Task: estimate the r²SCAN result for Gd<sub>5</sub>Ni<sub>3</sub> (No. 2).
Answer: unit cell volume (Z = 2) 375.7 Å³ and volume per atom 23.48 Å³